Computed values

CaPt4In6 (space group I-42m) / r²SCAN / net magnetic moment 0.00 μB per formula unit
La4Nb3VO16 (space group P-4, no. 81) / r2SCAN+rVV10 / magnetic moment 0.00 μB/formula unit
Li7CuFe2O10 (space group C2, no. 5) / r2SCAN+U / total magnetic moment 0.00 μB/formula unit
Ag16In7SbB8S32 (space group I-4, no. 82) / HSEsol / net magnetic moment 0.00 μB/formula unit
WN2 (space group P6422, no. 181) / r²SCAN / net moment per formula unit 0.00 μB
ZnNb4Te8 (space group F-43m) / r2SCAN+rVV10 / total spin moment 0.00 μB per formula unit
FeRhIr (space group Cmcm, no. 63) / r²SCAN / total magnetic moment per formula unit 0.00 μB
Zr2I3Cl3 (space group Amm2, no. 38) / r2SCAN+rVV10 / total spin moment 0.00 μB/formula unit
Cu3AsSe4 (space group Pmn21, no. 31) / r²SCAN / total spin moment per formula unit 0.00 μB
Li2Sr3Nb4O13 (space group I4/mmm, no. 139) / r2SCAN+rVV10 / magnetic moment 0.00 μB per formula unit
Tc5Si3 (space group I4/mcm, no. 140) / PBEsol / total spin moment per formula unit 0.00 μB
Ba2NH (space group R-3m, no. 166) / HSE06 / magnetic moment 0.00 μB/formula unit